tetragonal NbRhPtPd (P4mm)
functional: DFT-r2SCAN
unit cell volume: 61.49 Å³
number of atoms in the cell: 4

B1 HfC
functional: DFT-r2SCAN
unit cell volume (Z = 4): 99.51 Å³

Mg2CuSi2 (P4/mbm)
functional: DFT-PBEsol
unit cell volume (Z = 2): 163.0 Å³

trigonal WSiO5 (P321)
functional: r2SCAN+rVV10
unit cell volume: 199.5 Å³
number of atoms in the cell: 14

tetragonal BaZn7S8 (P-4m2)
functional: DFT-r2SCAN
unit cell volume (32 atoms): 659.8 Å³

trigonal MgHg2Te3 (P3m1)
functional: DFT (LDA)
unit cell volume (Z = 1): 197.4 Å³

CsGeTaS5 (P-1)
functional: DFT-r2SCAN
unit cell volume (Z = 2): 441.0 Å³
volume per atom: 27.56 Å³

orthorhombic CrRu3 (Imm2)
functional: DFT-r2SCAN
unit cell volume: 107.0 Å³
number of formula units Z: 2

In3Ga2Al3N8 (Cm)
functional: PET-OMat-S (machine-learned potential)
unit cell volume (32 atoms): 410.3 Å³
volume per atom: 12.82 Å³

Hg2TeS (P-4m2)
functional: DFT (LDA)
unit cell volume (4 atoms): 116.5 Å³

wurtzite InAs (P63mc)
functional: DFT-PBEsol
unit cell volume: 113.0 Å³
number of formula units Z: 2

HfPtSn (F-43m)
functional: DFT-PBE
unit cell volume: 260.0 Å³
number of atoms in the cell: 12